CaAg12 (space group I4/mmm) / DFT-r2SCAN / mean Bader basin volume (Ca) 15.3 Å³ / mean Bader basin volume (Ag) 19.3 Å³